Within PBEsol+SOC, V₂NiPd₅ intermetallic [I4/mmm, #139] (remark: another spin order may be lower) is found to have a total spin moment of 2.41 μB/formula unit.
Within DFT (r2SCAN), Mo₅Cr₄ intermetallic [I4/mmm, #139] is found to have a magnetic moment per formula unit of 0.00 μB.
Within DFT (r2SCAN), Eu₂Pd₃ intermetallic [Immm, #71] (remark: another spin order may be lower) is found to have a net magnetic moment of 13.95 μB/formula unit.
Within DFT (r2SCAN), IrCo₂ intermetallic [P-6m2, #187] (remark: not the ground state) is found to have a total spin moment of 4.33 μB per formula unit.